1. Cd2ZnS3 (Imm2): r²SCAN+rVV10 smallest principal effective mass of holes 0.46 m₀, highest hole effective mass in any crystal direction 1.65 m₀, energy separation between the VBM and the opposite-spin valence band edge 0.00 eV, energy separation to the next band at the valence band maximum 0.04 eV